{"compound": "Sn2SSe3", "space_group": "P3m1", "method": "DFT (LDA)", "unit cell volume [Å³]": 143.7, "number of formula units Z": 1}
{"compound": "Rh3Er2Ge", "space_group": "R-3m", "method": "DFT (r2SCAN)", "unit cell volume (hexagonal axes, Z = 3) [Å³]": 310.9, "volume per atom [Å³]": 17.27}
{"compound": "RbK2H2F", "space_group": "I4/mmm", "method": "hybrid DFT (HSE06)", "unit cell volume [Å³]": 273.9, "number of formula units Z": 2}
{"compound": "Zn3SSeTe", "space_group": "Imm2", "method": "DFT-PBEsol", "unit cell volume [Å³]": 276.4, "number of formula units Z": 2, "volume per atom [Å³]": 23.03}